Calculated properties

With r2SCAN+D3(BJ), we obtain for a neutral vanadium monovacancy (v_V) (site 4 of 4) in MoV4SSe9 in R3m (45-atom cell) (remark: doubtful: the run may have ended in a false, metastable or unconverged electronic or spin state) a spin polarisation in the vicinity of the Fermi level of -4.46 % and a net magnetic moment of the simulation cell (spin only) of 10.62 μ_B.
With GAM, we obtain for Heusler NbCo2Al in Fm-3m (remark: doubtful: the average over energy may be far from the value at the Fermi level itself, and can even change the other way) a spin polarisation in the vicinity of the Fermi level of 34.36 %.
With r2SCAN+D3(BJ), we obtain for NbMo2Se4Te2 in P-6m2 a spin polarisation in the vicinity of the Fermi level of 5.50 % and a maximum local spin moment of 0.382 μ_B.
Calculations on the (10-10) TaCrAlC surface in P6_3mc (5.1 Å film) with r2SCAN (remark: doubtful) yield a spin polarisation in the vicinity of the Fermi level of -2.57 %.